1. magnesium phosphide (space group #206): r²SCAN with HSE06 band edges p type limit above valence band 0.79 eV, n type limit below conduction band -0.73 eV
2. KF·2H$_{2}$O (space group #26): r²SCAN+rVV10 with HSE06 band edges (remark: only lower bounds) p type limit above valence band 2.45 eV